DFT results

r2SCAN gives Y3Zn2Ga7 (Cmmm, #65) an ε′(633 nm) of -0.86 and an imaginary permittivity ε″ at 633 nm of 26.